When a vanadium atom occupying a tungsten lattice site in WSeS (space group No. 187) (1a site at (0, 0, 0)) is calculated with r2SCAN+rVV10 with HSE06 band edges (remark: further charges may be stable), the transition level above valence band (0/-1) is 0.09 eV and the transition level below conduction band (0/-1) is 1.09 eV.
When Li2RbPS4 (space group I-42m) is calculated with PET-OMat-S (machine-learned potential), the lowest optical phonon at the zone centre (negative if imaginary) is 66.93 cm⁻¹.
When SbSiSe (space group No. 129) is calculated with r2SCAN+rVV10, the calculated band gap is 0.00 eV.
When Hf2TeO6 (space group P-1) is calculated with r2SCAN+rVV10, the volume is 12.3 Å³ per atom.
We ran r2SCAN+rVV10 on RbAcS₂ (space group No. 166) and found that its nearest neighbours (Ac–S) is 3.01 Å and its nearest neighbours (Rb–S) is 3.40 Å.
When Mg2Hg2CdSe5 (space group I-4m2) is calculated with HSE, the calculated least direct gap is 1.30 eV.
We ran r²SCAN on RbEu(SO₄)₂ (space group No. 15) (T/K = 600) and found that its frequency below which heat is carried (50%) is 42 cm-1 and its frequency below which heat is carried (90%) is 180 cm-1.
We ran r²SCAN on La₃Os₂O₁₀ (space group No. 12) and found that its vibrational free energy (50 K) is 62 meV/atom, its vibrational free energy (100 K) is 60 meV/atom, its vibrational free energy (200 K) is 49 meV/atom, its vibrational free energy (298 K) is 30 meV/atom, its vibrational free energy (600 K) is -63 meV/atom and its vibrational free energy (1000 K) is -243 meV/atom.